DFT results

r²SCAN predicts that H_i at the TiN(111)/GaN(10-10) interface (3.03×10¹⁴ cm⁻²) (remark: the contact is strongly strained; the reference site may not be converged; a lone dopant may differ; an idealized interface; this method failed its lab check on Si and Ge) has a segregation energy from bulk GaN of -4.19 eV, a segregation energy from bulk TiN of -3.43 eV and a partitioning energy (bulk TiN minus bulk GaN) of -0.77 eV.

HSE gives CaF2 on Si(111) with B incorporated on Si sites at the interface (1.95×10¹⁴ cm⁻²) (remark: an idealized interface; this method failed its lab check) an E_seg (from bulk Si) of 0.02 eV.

r²SCAN gives O as an interstitial at the interface of C49-TiSi2(010) on Si(001) (0.84×10¹⁴ per cm²) (remark: another sort of site lies lower; the contact is strongly strained; an idealized interface; this method failed its lab check) an E_seg (from bulk Si) of -0.81 eV and a difference in dopant formation energy, interface minus bulk C49-TiSi2 of -3.25 eV.

r²SCAN gives C_Si substitutional defect at the Si(111)-SiO2 interface, abrupt-interface model (0.49×10¹⁴ cm⁻²) (remark: an idealized interface; this method failed its lab check) an E_seg (from bulk Si) of -0.98 eV and a dopant-induced potential step at the SiO2/Si interface (positive when SiO2 bands rise relative to Si) of -0.05 eV.

r²SCAN gives an interstitial Cl atom at the Si0.75Ge0.25-on-Si(110) interface (1.19×10¹⁴ cm⁻²) (remark: the alloy is an ordered stand-in) an E_seg (from bulk Si) of -0.10 eV, a segregation energy from bulk Si0.75Ge0.25 of -0.02 eV and a partition energy ΔE_part (Si0.75Ge0.25 − Si) of -0.08 eV.

r²SCAN gives F_i at the In0.5Ga0.5As/InP(001) heterointerface (1.43×10¹⁴ cm⁻²) a segregation energy from bulk InP of -0.18 eV, a segregation energy from bulk In0.5Ga0.5As of -0.22 eV and a partitioning energy (bulk In0.5Ga0.5As minus bulk InP) of 0.04 eV.